Computed values

hexagonal intermetallic La7Pt3 (P63mc) by r2SCAN → conventional cell volume 613.7 Å³, number of atoms in the cell 20
tetragonal barium zirconium titanium oxide Ba2ZrTiO6 (P4/mmm) by r2SCAN → volume of the unit cell 137.8 Å³, number of atoms in the cell 10
tetragonal Cu2BeGeS4 (I-42m) by r2SCAN → cell volume V (Z = 2) 274.4 Å³
HfAu (P4/nmm) by LDA → cell volume V (Z = 2) 72.54 Å³
rhombohedral titanium iron phosphide Ti2Fe3P2 (R3m) by r2SCAN0+SOC → unit cell volume (hexagonal axes, 21 atoms) 242.0 Å³
Ir3Sn7 (Im-3m) by PBEsol → cell volume (Z = 4) 826.0 Å³, volume per atom 20.65 Å³
Sr2Au6In (Fm-3m) by r2SCAN → volume of the unit cell 861.1 Å³, number of atoms in the cell 36, volume per atom 23.92 Å³
GaAlSb2 (P-4m2) by r2SCAN → unit cell volume 116.6 Å³, number of formula units Z 1, volume per atom 29.16 Å³